ordered GaAs0.25P0.75 (space group #215) by r2SCAN meta-GGA → largest Pockels coefficient 1.80 pm/V, largest n3r 55.5 pm/V, largest n3r over the permittivity along the field 4.69 pm/V, refractive index 3.134
Ti2MoFe6 (space group #141), (101) facet by r2SCAN meta-GGA → surface energy 2.68 J/m2
Y2AgSe (space group P63/mmc) by r2SCAN meta-GGA → volume 25.4 Å³/atom
MgBeSi2P4 (space group #82), (100) facet, top layer 2 P, then MgBeSi2 by r2SCAN meta-GGA → surface energy 0.97 J/m2
Mn2CoSn (space group #44) by PBEsol+DMFT at 600 K with a fixed double counting → magnetic ions' share of the states at the poorer edge of the gap by DMFT, taken as 0 if there is no gap or a wide band sets it 0.00 %
Pt5TlAs (space group #123) by HSE06 + SOC → undoped conductivity over relaxation time (300 K) 180 ×10¹⁸ per Ω m s, undoped conductivity over relaxation time (600 K) 190 ×10¹⁸ per Ω m s, undoped conductivity over relaxation time (900 K) 190 ×10¹⁸ per Ω m s
K4W2O6S2·3H2O (space group #15) by r2SCAN meta-GGA → energy above hull 0.0 meV/atom, cohesive energy 4.49 eV/atom, density 3.24 g/cm³, formation energy with spin-orbit coupling -1.672 eV/atom
NiPd4Au (space group #47) by r2SCAN meta-GGA → nearest neighbours (Pd–Pd) 2.60 Å, nearest neighbours (Ni–Pd) 2.66 Å, nearest neighbours (Au–Au) 2.77 Å
Cs3B3Se10 (space group #2) by r2SCAN+rVV10 → mean electron mass 2.80 m_e
La2Ir2AsPO2 (space group #99) by r2SCAN meta-GGA → field gradient Vzz (As) -5.69 ×10²¹ V/m², field gradient's asymmetry (As) 0.00, quadrupole coupling size (As) 42.8 MHz, highest NQR line (As) 21.4 MHz, field gradient Vzz (P) -4.29 ×10²¹ V/m², field gradient's asymmetry (P) 0.00
orthorhombic Ag3PS4(100) on cubic BaSnO3(100) by r2SCAN+rVV10 → work of separation 0.835 J/m², shortest distance across 2.34 Å, interface dipole 0.184 eV
Ti2Ni9In (space group #123) by r2SCAN meta-GGA → absorption of a small sphere in water (400 to 700 nm) 10 μm²/μm³, absorption of a small sphere in water (700 to 1350 nm) 2.2 μm²/μm³
ceria (CeO2), Cr interstitial by HSE06 hybrid DFT → zero phonon line (electron capture at charge +4) 2.02 eV, relaxation energy (electron capture at charge +4) 0.98 eV, mean phonon energy (electron capture at charge +4) 60 meV, lower bound on the Huang Rhys factor (electron capture at charge +4) 16.5, classical barrier to nonradiative capture (electron capture at charge +4) 0.28 eV, emission peak if radiative (electron capture at charge +4) 1.05 eV
C5H9N2O8Sm (space group #20) by r2SCAN+rVV10 shifted to the HSE06 gap → refractive index at 589 nm (along a) 1.60, refractive index at 589 nm (along b) 1.62, refractive index at 589 nm (along c) 1.56
3R-LiTiS2 (space group R-3m) by r2SCAN meta-GGA → net moment 0.00 μB/atom
Ba3Si5 (space group Cmcm) by r2SCAN meta-GGA → energy of formation -0.48 eV/atom